DFT results

When unstrained CuInS2 (chalcopyrite, I-42d) is measured, the refractive index is 2.6. According to PBEsol, chalcopyrite copper indium sulfide (+1% uniaxial strain along [100]) has a reflectance at 589 nm of 29.54 %, a refractive index at 589 nm of 2.951, an extinction coefficient at 589 nm of 1.068, a refractive index at 193 nm of 2.121 and an extinction coefficient at 193 nm of 1.826. At the MS-PBEl level, AlFe4Si3 (P4/mmm) shows a reflectance at 589 nm of 41.98 %, a refractive index at 589 nm of 3.966, an extinction coefficient at 589 nm of 1.637, a refractive index at 193 nm of 3.346 and an extinction coefficient at 193 nm of 1.927. At the PBEsol level, TiP-type HfAs (P63/mmc) (+2% biaxial strain in the (0001) plane) shows a reflectance at 589 nm of 47.31 %, a refractive index at 589 nm of 2.791, an extinction coefficient at 589 nm of 2.611, a refractive index at 193 nm of 1.867 and an extinction coefficient at 193 nm of 2.413. At the r²SCAN level, ordered Cd0.5Hg0.5SnSe (Pccm) (1 + 1 superlattice) shows a reflectance at 589 nm of 52.17 %, an extinction coefficient at 589 nm of 2.971, a refractive index at 193 nm of 0.754 and an extinction coefficient at 193 nm of 1.613. At the PBEsol level, rock salt indium monotelluride (+2% uniaxial strain along [110]) shows a reflectance at 589 nm of 55.51 %, a refractive index at 589 nm of 4.732, an extinction coefficient at 589 nm of 3.112, a refractive index at 193 nm of 1.189 and an extinction coefficient at 193 nm of 2.207. According to r²SCAN, In2B2Al3As7 (R3m) (-3% biaxial strain in the (0001) plane) has a reflectance at 589 nm of 31.97 %, a refractive index at 589 nm of 3.563, an extinction coefficient at 589 nm of 0.355, a refractive index at 193 nm of 1.453 and an extinction coefficient at 193 nm of 2.784. According to r²SCAN+D4, Mg5Sr2Si3 (P4mm) has a reflectance at 589 nm of 47.33 %, a refractive index at 589 nm of 3.933, an extinction coefficient at 589 nm of 2.352, a refractive index at 193 nm of 0.646 and an extinction coefficient at 193 nm of 1.858. According to r²SCAN, PdC2O4 (P21/c) (on the lattice of NiC2O4) has a reflectance at 589 nm of 7.757 %, a refractive index at 589 nm of 1.534, an extinction coefficient at 589 nm of 0.480, a refractive index at 193 nm of 1.936 and an extinction coefficient at 193 nm of 1.097.